HISS predicts that BaZnAl3 (I4mm) has a lowest zone-center optical phonon frequency (negative if imaginary) of 108.4 cm-1.
DFT-HSE06 predicts that the (10-1) surface of KNdGeS4 (P21) (ending in Nd over S, from the bulk band edges) (remark: 4f levels left out) has a valence band maximum below the vacuum level of 5.7 eV.
DFT-r2SCAN gives Zr2TiN4 (P21/m) a V/N of 11 A^3/atom.
r²SCAN+rVV10 predicts that K2PbZrTe4 (P2/m) has a V/N of 35 A^3/atom.
DFT-HSE06 predicts that TbYGeBr2 (P3m1, #156) (remark: 4f levels left out) has a theoretical energy band gap of 0.5 eV.
HSE06+SOC gives p-type conduction in SeO2 (P42/mbc, #135) a Seebeck coefficient at 900 K and a carrier concentration of 1e+18 cm⁻³ of 775 μV/K, a Seebeck coefficient at 900 K and a carrier concentration of 1e+19 cm⁻³ of 577 μV/K, a Seebeck coefficient at 900 K and a carrier concentration of 1e+20 cm⁻³ of 380 μV/K and a Seebeck coefficient at 900 K and a carrier concentration of 1e+21 cm⁻³ of 194 μV/K.
vdW-DF2 gives Ba2AuSb (P4/mmm, #123) a DOS within ~0.4 eV of EF of 0.398 states/eV per atom.
DFT-r2SCAN predicts that natrochalcite NaCu2H3S2O10 has an E_above_hull of 0.0 meV atom⁻¹, an energy of cohesion of 4.12 eV/atom and a ρ of 3.52 g/cm3. Experimentally, it has a density of 3.49 g/cm³ (natrochalcite, measured specific gravity).
r²SCAN+U+rVV10 gives Cs2Tl2MnCl6 (C2/m, #12) an electric field gradient Vzz at Mn of -0.35 ×10²¹ V/m², an electric field gradient asymmetry η at the manganese nucleus of 0.35, a magnitude of the Mn quadrupole coupling constant of 2.76 MHz and a highest NQR transition frequency for Mn of 0.808 MHz.
r²SCAN+rVV10 with HSE06 band edges gives Cd vacancy in Mg2Cd2TeSe3 (C2) a ZPL position for electron capture by a center of charge -1 of 0.79 eV, a Franck-Condon shift dFC for capture of an electron by a center of charge -1 of 0.41 eV, an average phonon energy for electron capture in charge state -1 of 22 meV, a lower-bound estimate of the Huang–Rhys parameter S for electron trapping in charge state -1 of 18.6, a classical barrier for nonradiative electron capture in the -1 charge state of 0.09 eV and a peak photon energy emitted if electron capture by the -1 charge state is radiative of 0.38 eV.
DFT-r2SCAN predicts that the (102) facet of BeAl2SiN4 (I-42m, #121) has a specific surface energy of 2.6 J/m^2.
r²SCAN+rVV10 predicts that Y3Sn5Bi2 (Cmmm, #65) has a mean atoms-in-molecules (AIM) charge on Y of 1.54 e, a mean atoms-in-molecules (AIM) charge on Sn of -0.69 e and a mean atoms-in-molecules (AIM) charge on Bi of -0.58 e.
DFT-r2SCAN predicts that Y6Ir5 (Immm, #71) has a ρ of 10.48 g/cm3, an E_compound − E_competing phases of 11 meV atom⁻¹, an energy of cohesion of 6.34 eV/atom and an electronic DOS g(EF) of 0.42 per eV per atom.
DFT-PBEsol predicts that Ta2AgCu (P4mm) (remark: without LO-TO splitting) has a highest optical phonon frequency at Γ of 182 cm-1.
DFT-r2SCAN gives Re2FeNi12Ir8B6 (Fm-3m, #225) a V/N of 11 A^3/atom.
DFT-r2SCAN predicts that Ti2Sb (I4/mmm, #139) has an orbital-resolved DOS at EF for Ti 3d (eV⁻¹ per Ti atom) of 1.00, an orbital-resolved DOS at EF for Sb 5s (eV⁻¹ per Sb atom) of 0.006 and an orbital-resolved DOS at EF for Sb 5p (eV⁻¹ per Sb atom) of 0.086.
DFT-HSE06 predicts that B hopping between interstitial positions in orthorhombic Si2N2O (1- charge state) has an Em in the (0 0 1) plane of 3.40 eV.
DFT-r2SCAN predicts that LaPt2B (P6222, #180) has an ωp of 2.70 eV, an rms electron group velocity at EF of 4.32 ×10⁵ m/s, a product of resistivity and mean free path of 29.8 ×10⁻¹⁶ Ω m², a lowest plasma frequency ωp of 2.44 eV, an ωp,max of 3.16 eV and a resistivity–mean free path product along the best axis of 22.1 ×10⁻¹⁶ Ω m².
r²SCAN shifted to the HSE06 gap gives La2MgO4 (I4/mmm) an absorption threshold for vertical transitions at α = 1 μm⁻¹ of 5.53 eV, a theoretical energy difference ΔE (absorption onset minus band gap) of 1.71 eV, an absorption threshold for vertical transitions at α = 10 μm⁻¹ of 5.98 eV, a direct contribution to the absorption coefficient at 589 nm of 0.00 per μm and an ideal solar cell efficiency for a 0.5 μm thick absorber with direct absorption only of 0.0 %.
r²SCAN+rVV10 shifted to the HSE06 gap predicts that C20H20N4 (P-1) has an index of refraction at 11° to the b-axis for a wavelength of 589 nm of 1.56, a principal refractive index at 589 nm (39° from a) of 1.81 and a n (λ = 589 nm, E at 21° to c) of 2.00.
DFT-r2SCAN gives MgAg2Ga8 (C2/m) a V/N of 20 A^3/atom.
r²SCAN+SOC gives p-type conduction in CuAlCl4 (P-42c, #112) (remark: The holes are so heavy that they may hop rather than move in bands, which the calculation assumes) a Seebeck coefficient at 600 K and a carrier concentration of 1e+18 cm⁻³ of 821 μV/K, a Seebeck coefficient at 600 K and a carrier concentration of 1e+19 cm⁻³ of 623 μV/K, a Seebeck coefficient at 600 K and a carrier concentration of 1e+20 cm⁻³ of 425 μV/K and a Seebeck coefficient at 600 K and a carrier concentration of 1e+21 cm⁻³ of 232 μV/K.
DFT-r2SCAN gives Ca4Ce3NpN8 (R-3m, #166) a separation of the two highest valence bands in the VBM spin channel of 0.02 eV.
DFT-r2SCAN gives Mg8In2Ga (Immm, #71) a Mg–Ga nearest-neighbor distance of 2.70 Å, a Mg–In nearest-neighbor distance of 3.00 Å and a smallest magnesium–magnesium separation d_min of 3.07 Å.
r²SCAN+rVV10 predicts that Cs3Tl3SrBr8 (R-3m, #166) has an electric field gradient Vzz at Cs of -6.37 ×10²¹ V/m², an electric field gradient asymmetry η at the cesium nucleus of 0.09, a magnitude of the Cs quadrupole coupling constant of 0.529 MHz, a highest NQR transition frequency for Cs of 0.113 MHz, an electric field gradient Vzz at Tl of 3.86 ×10²¹ V/m² and an electric field gradient asymmetry η at the thallium nucleus of 0.36.
DFT-r2SCAN predicts that Sr2AgAu3In4 (P-4m2, #115) has an ε2 at 3 eV excluding the intraband (Drude) term of 5.6 and an ε2 at 5 eV excluding the intraband (Drude) term of 5.0.
DFT-r2SCAN gives CuBS2 (I-42d, #122) (-0.5% uniaxial strain along [110]) a lowest zone-center optical phonon frequency (negative if imaginary) of 104.2 cm-1, an average ε∞ of 7.796 and a directionally averaged long-wavelength refractive index of 2.792.
r²SCAN+rVV10 gives KBiCl4 (C2/c, #15) a theoretical lowest direct bandgap of 4.27 eV and a theoretical SOC-corrected band gap of 3.13 eV.
DFT-r2SCAN gives Ti3MoPd2 (P-3m1) (at 16 GPa) a volumetric change of -7.441 %.
GW (G₀W₀@r²SCAN) predicts that GaVO3 (P63/mmc, #194) has an energy separation between the spin-up and spin-down valence band maxima of 2.63 eV, a quasiparticle renormalization factor Z at the VBM of 0.69 and a Z factor at the conduction band edge of 0.70.
DFT-HSE06 gives SrTiSiO5 (C2/c, #15) a theoretical lowest direct bandgap of 4.61 eV and a theoretical SOC-corrected band gap of 4.52 eV.
r²SCAN+rVV10 shifted to the HSE06 gap predicts that K2PtI2Br4 (I4/mmm, #139) has a theoretical energy difference ΔE (absorption onset minus band gap) of 0.74 eV, an absorption threshold for vertical transitions at α = 10 μm⁻¹ of 2.50 eV, a direct contribution to the absorption coefficient at 589 nm of 0.41 per μm and an ideal solar cell efficiency for a 0.5 μm thick absorber with direct absorption only of 12.0 %.